| Compound | Space group | Functional | Result |
|---|---|---|---|
| NaRuO3 | R-3 | r²SCAN | m* of holes parallel to the (001) plane 1.1 m₀ |
| bismuth magnesium titanate | P21/c | r²SCAN | effective mass of holes along c* 0.97 m₀; hole effective mass along the a axis 2.0 m₀; hole effective mass along b 2.2 m₀ |
| Pr4O3I4 | Pmm2 | r2SCAN+rVV10 | hole effective mass along the a axis 3.9 m₀; hole effective mass along b 12 m₀; hole effective mass along the c axis 30 m₀ |
| FeTi(PO4)2 | P21/m | r2SCAN+U | hole effective mass along b 46 m₀ |